DFT (r2SCAN) predicts that antiperovskite Sc3InB has a cell volume (5 atoms) of 103.0 Å³.

DFT (r2SCAN) gives tetragonal Y2Cu4Ga3Al (P-4m2, #115) a volume of the unit cell of 168.3 Å³ and a number of formula units Z of 1.

DFT (r2SCAN) predicts that Y2NiSi3 (Pmmn) has a unit-cell volume (Z = 2) of 216.1 Å³.

optB88-vdW gives triclinic Sr2S3 (P-1, #2) a cell volume V (Z = 1) of 132.5 Å³.

PET-MAD-S 1.6 (machine-learned potential) predicts that rhombohedral ordered Sn0.375Si0.625 (R3m, #160) has a cell volume V (hexagonal axes) of 609.3 Å³ and a number of atoms in the cell of 24.

DFT (r2SCAN) gives trigonal HfNbCN (P3m1, #156) a volume of the unit cell of 45.81 Å³ and a number of atoms in the cell of 4.

WC predicts that gray tin (elemental tin) has a cell volume (8 atoms) of 278.9 Å³ and a volume per atom of 34.86 Å³.

r²SCAN+U gives Mn3Fe2CrO8 (R3m) a unit-cell volume (hexagonal axes, 42 atoms) of 464.9 Å³ and a volume per atom of 11.07 Å³.

DFT-LDA gives tetragonal Cs2PdH2 (I4/mmm, #139) a cell volume V of 237.0 Å³, a number of atoms in the cell of 10 and a volume per atom of 23.70 Å³.

mBEEF predicts that Ta (Pm-3n) has a cell volume (8 atoms) of 142.0 Å³.

PBEsol+D3 predicts that orthorhombic KNa2ZnH5 (Immm, #71) has a cell volume V (Z = 2) of 219.0 Å³.

DFT (r2SCAN) predicts that monoclinic Bi7GaSb8O32 (C2, #5) has a unit cell volume of 1262 Å³ and a number of formula units Z of 2.

optB88-vdW predicts that rhombohedral Ti2V3Fe (R-3m, #166) has a unit cell volume (hexagonal axes) of 253.0 Å³ and a number of atoms in the cell of 18.

DFT (r2SCAN) predicts that tetragonal YScRh5P2 (P4/mmm, #123) has a unit cell volume of 138.3 Å³ and a number of formula units Z of 1.

MACE-MPA-0 (machine-learned potential) gives orthorhombic GaAl3Sb4 (I212121, #24) a unit-cell volume of 955.9 Å³ and a number of formula units Z of 4.

DFT (PBEsol) gives tetragonal PNbO4 (I41/a, #88) a unit cell volume of 229.4 Å³ and a number of formula units Z of 4.

DFT (PBE) gives trigonal BaTi3S6 (P-31m, #162) a volume of the conventional unit cell of 237.5 Å³, a number of atoms in the cell of 10 and a volume per atom of 23.75 Å³.

DFT (r2SCAN) predicts that tetragonal AgCuSb (I4/mmm, #139) has a cell volume of 226.2 Å³ and a number of formula units Z of 4.

DFT (PBEsol) gives YSc2AlN4 (P1) a unit cell volume (16 atoms) of 184.3 Å³ and a volume per atom of 11.52 Å³.

r²SCAN+U gives monoclinic CoIBr (Cc, #9) a unit cell volume of 422.3 Å³ and a number of atoms in the cell of 12.

r²SCAN+rVV10 gives BaLaBi2S6 (P21/c) a cell volume V of 1023 Å³ and a number of formula units Z of 4.

SevenNet-0 (machine-learned potential) predicts that monoclinic BaSrMgSi2O7 (P21, #4) has a unit cell volume (Z = 2) of 360.1 Å³ and a volume per atom of 15.00 Å³.

DFT (r2SCAN) predicts that cubic Fe2CoGa (F-43m, #216) has a unit cell volume of 188.0 Å³ and a number of atoms in the cell of 16.

DFT (r2SCAN) predicts that monoclinic Ba2Ru2As2N (C2/m, #12) has a unit cell volume (Z = 2) of 306.2 Å³.